Task: estimate the r2SCAN result for Zr4Cu3Zn in P4/mmm.
Answer: minimum zirconium–copper bond distance d_min 2.83 angstrom and minimum zirconium–zinc bond distance d_min 2.86 angstrom

Task: estimate the r²SCAN+rVV10 result for monoclinic IrInSe3 in C2, No. 5.
Answer: minimum iridium–selenium bond distance d_min 2.45 angstrom and minimum indium–selenium bond distance d_min 2.69 angstrom